crystal  space group  case  method  result
Mg2Pt9Ga  P4/mmm  -  DFT-r2SCAN  electronic density of states at the Fermi level N(E_F) 0.79 per eV per atom
Mn3Sr2Sb2O2  I4/mmm  (114) surface, top layer half a layer of Mn, then SrSb  DFT-r2SCAN  Mn magnetic moment (topmost sites, within atomic spheres) 3.84 μB